r²SCAN predicts that Mg3MnN2O [P4/mmm, #123] has a unit cell volume of 76.43 Å³ and a number of formula units Z of 1.
GGA-PBEsol gives delta-NNb a unit cell volume of 83.90 Å³, a number of formula units Z of 4 and a volume per atom of 10.49 Å³.
r²SCAN predicts that BiS2Tl [R-3m, #166] has a conventional cell volume (hexagonal axes, 12 atoms) of 327.6 Å³.
GGA-PBEsol predicts that YAl3N4 [Pm-3m] has a unit cell volume of 82.39 Å³ and a number of atoms in the cell of 8.
PET-OMAD-S (machine-learned potential) predicts that Cd2MgSe2Te [P3m1, #156] has a volume of the conventional unit cell (6 atoms) of 176.6 Å³.
HSE predicts that Li6S2Se [I4/mmm, #139] has a unit cell volume of 288.5 Å³ and a number of formula units Z of 2.
GGA-PBE gives C4Cr3Ni [Pmmm, #47] a cell volume of 68.46 Å³ and a number of atoms in the cell of 8.
r2SCAN+rVV10 gives PaRb3S6Y2 [C2/m, #12] a cell volume V (24 atoms) of 649.9 Å³.